DFT results

Within r²SCAN+rVV10, alpha-trilithium borate(1 0 0) is found to have an E_surf of 0.73 J/m².

Within DFT (r2SCAN), ottemannite ditin trisulfide is found to have a slope of the CB edge energy vs. temperature at T = 300 K in a fixed cell of -0.31 meV/K, a CBM ZPR (fixed lattice) of -79 meV and a fixed-lattice ΔE_CBM(300 K) of -138 meV.

Cu12Zn3Ga (P4/mmm, #123) was studied in DFT (r2SCAN), where its ρλ along the worst axis equals 8.86 ×10⁻¹⁶ Ω m².

Zr6MnBi2 (P-62m, #189) was studied in DFT (r2SCAN), where its calculated energy gap equals 0.00 eV.